First-principles data

Crystal & Space group & Theory & Result \\
\hline
cubic Y2ZnTe4 (yttrium zinc telluride) & Fd-3m & HSE06+D3 & volume of the conventional unit cell 1779 Å³; number of formula units Z 8; volume per atom 31.76 Å³ \\
tetragonal In3Sb2As & I4/mmm & PET-OMat-S (machine-learned potential) & cell volume V (Z = 2) 328.1 Å³ \\